We ran r²SCAN with HSE06 band edges on the H_i defect in SrBiO2Br (Cmcm, no. 63) (at the chemical potential limit most favorable to the defect) and found that its formation energy (EF = Eg/2) is 1.17 eV.

We ran r²SCAN+rVV10 with HSE06 band edges on I vacancy in Rb3Tl2I5 (C2/m) (site 2c at 0 0 0.5, in the growth that favours it most) and found that its formation energy (EF = Eg/2) is 0.81 eV.

When Cu vacancy in CuHg2AlS4 (I-4) (in the growth that favours it most) is calculated with r²SCAN with HSE06 band edges, the formation energy (EF = Eg/2) is 0.30 eV.

When Al on Ge's site in Hg2Ge2AsP3 (C2) (in the growth that favours it most) is calculated with r²SCAN with HSE06 band edges, the formation energy (EF = Eg/2) is 0.57 eV.

When the Cl_O defect in Ti3O3N2 (Cmcm, no. 63) (Wyckoff site 8f, x = 0, y = 0.04, z = 0.12, chemical potentials fixed by the decomposition phases) is calculated with r²SCAN with HSE06 band edges (remark: further charges may be stable), the formation energy (EF = Eg/2) is 1.20 eV.

When the H_i defect in SbP5O14 (Pnma, no. 62) (at the chemical potential limit most favorable to the defect) is calculated with r²SCAN with HSE06 band edges, the formation energy (EF = Eg/2) is 0.72 eV.

When the N_Te defect in stannite-type Cu2HgSnTe4 (at the chemical potential limit most favorable to the defect) is calculated with r²SCAN+rVV10 with HSE06 band edges, the formation energy (EF = Eg/2) is 3.20 eV.

When the Zn_i defect in brannerite-type zinc metavanadate (at the chemical potential limit most favorable to the defect) is calculated with r²SCAN with HSE06 band edges (remark: further charges may be stable), the formation energy (EF = Eg/2) is 0.69 eV.

When the V_Tb defect in BaTb2S4 (Pnma, no. 62) (Wyckoff 4c, x = 0.07, y = 0.25, z = 0.39, in the chemical potential limit that most favors the defect) is calculated with r²SCAN+rVV10 with HSE06 band edges (remark: further charges may be stable), the formation energy (EF = Eg/2) is 2.58 eV.

We ran r²SCAN with HSE06 band edges on the V_Sb defect in Y3Cu3Sb4 (I-43d, no. 220) (at the chemical potential limit most favorable to the defect) and found that its formation energy (EF = Eg/2) is 2.62 eV.

We ran r²SCAN with HSE06 band edges on the N_O defect in SrWO4 (strontium tungsten oxide) (P4/nbm, no. 125) (at the chemical potential limit most favorable to the defect) (remark: further charges may be stable) and found that its formation energy (EF = Eg/2) is 2.24 eV.

We ran r²SCAN+rVV10 with HSE06 band edges on the Mg_Ga defect in chalcopyrite copper gallium ditelluride (at the chemical potential limit most favorable to the defect) and found that its formation energy (EF = Eg/2) is -0.04 eV.

When the Be_B defect in Sr3(BO3)P (P63/mmc, no. 194) (at the chemical potential limit most favorable to the defect) is calculated with r²SCAN with HSE06 band edges (remark: further charges may be stable), the formation energy (EF = Eg/2) is 0.52 eV.

When the O_S defect in Sc2O2S (scandium oxysulphide) (P63/mmc, no. 194) (at the chemical potential limit most favorable to the defect) is calculated with r²SCAN with HSE06 band edges, the formation energy (EF = Eg/2) is 1.39 eV.

We ran r²SCAN with HSE06 band edges on antisite Sm on the Pb sublattice in cubic lead samarium aluminum oxide Pb2SmAl3O8 (Pn-3m) (in the growth that favours it most) (remark: further charges may be stable; The perfect crystal gains by a distortion that a defect or a carrier set off in another calculation, so it is probably unstable at 0 K, and these numbers are for the undistorted form) and found that its formation energy (EF = Eg/2) is 0.51 eV.

We ran r²SCAN+rVV10 with HSE06 band edges on Mg on Ga's site in La2CuGaSe5 (Cmc21) (in the growth that favours it most) (remark: further charges may be stable) and found that its formation energy (EF = Eg/2) is 0.36 eV.

We ran r²SCAN+rVV10 with HSE06 band edges on the N_Se defect in La3CuSiSe7 (P63, no. 173) (Wyckoff 6c, x = 0.11, y = 0.58, z = 0.73, in the chemical potential limit that most favors the defect) (remark: further charges may be stable) and found that its formation energy (EF = Eg/2) is 2.29 eV.

We ran r²SCAN+rVV10 with HSE06 band edges on Cu on La's site in La3CuSnSe7 (P63) (in the growth that favours it most) and found that its formation energy (EF = Eg/2) is 1.29 eV.

We ran r²SCAN+rVV10 with HSE06 band edges on the Sb_Te defect in zinc-blende cadmium(II) telluride (at the chemical potential limit most favorable to the defect) (remark: further charges may be stable) and found that its formation energy (EF = Eg/2) is 0.65 eV.

When the Zn_Ga defect in MgGa2SnAs4 (I-42m, no. 121) (at the chemical potential limit most favorable to the defect) is calculated with r²SCAN+rVV10 with HSE06 band edges, the formation energy (EF = Eg/2) is 0.33 eV.

When the H_i defect in BaZr(BO3)2 (barium zirconium borate) (R-3, no. 148) (at the chemical potential limit most favorable to the defect) is calculated with r²SCAN with HSE06 band edges, the formation energy (EF = Eg/2) is 1.21 eV.

When the V_H defect in C6H7BrO3 (P212121, no. 19) (4a site (0.18, 0.22, 0.18), in equilibrium with the host's decomposition products) is calculated with r²SCAN+rVV10 with HSE06 band edges (remark: further charges may be stable), the formation energy (EF = Eg/2) is 1.93 eV.

We ran r²SCAN with HSE06 band edges on the C_N defect in rock-salt scandium(III) nitride (Fm-3m, no. 225) (at the chemical potential limit most favorable to the defect) and found that its formation energy (EF = Eg/2) is 1.02 eV.

When the F_S defect in SrAg2SiS4 (I222, no. 23) (at the chemical potential limit most favorable to the defect) is calculated with r²SCAN with HSE06 band edges, the formation energy (EF = Eg/2) is 1.72 eV.

We ran r²SCAN with HSE06 band edges on Cl on O's site in Ca3Al2O6 (I4/mmm) (site 4e at 0 0 0.3, in the growth that favours it most) and found that its formation energy (EF = Eg/2) is 2.04 eV.

We ran r²SCAN with HSE06 band edges on Ga vacancy in RuGa2 (Fddd) (in the growth that favours it most) and found that its formation energy (EF = Eg/2) is 0.15 eV.

We ran r²SCAN with HSE06 band edges on Li on Zn's site in ZnBe3Se4 (P-43m) (in the growth that favours it most) (remark: further charges may be stable) and found that its formation energy (EF = Eg/2) is -0.29 eV.

We ran r²SCAN+rVV10 with HSE06 band edges on the V_Pb defect in PbSe2 (lead diselenide) (Pa-3, no. 205) (at the chemical potential limit most favorable to the defect) (remark: further charges may be stable; From another starting structure this defect rearranged the whole cell, so a lower form exists, its energies are upper limits, and its levels may be wrong; Its formation energy is below zero at every Fermi level, so either the crystal takes up this defect in bulk, or a competing phase that would limit it isn't listed) and found that its formation energy (EF = Eg/2) is -1.40 eV.

When the F_O defect in O1-nickel(IV) oxide (P-3m1, no. 164) (at the chemical potentials of the host's decomposition phases) is calculated with r²SCAN+rVV10 with HSE06 band edges, the formation energy (EF = Eg/2) is 0.91 eV.

We ran r²SCAN with HSE06 band edges on C on As's site in Na3As (P63/mmc) (in the growth that favours it most) and found that its formation energy (EF = Eg/2) is 3.47 eV.

We ran r²SCAN+rVV10 with HSE06 band edges on Mg on Al's site in AgAlSiSe4 (I-4) (in the growth that favours it most) and found that its formation energy (EF = Eg/2) is -0.04 eV.

When the Be_Zn defect in ZnBeSe2 (I-42d, no. 122) (at the chemical potential limit most favorable to the defect) is calculated with r²SCAN with HSE06 band edges, the formation energy (EF = Eg/2) is 0.09 eV.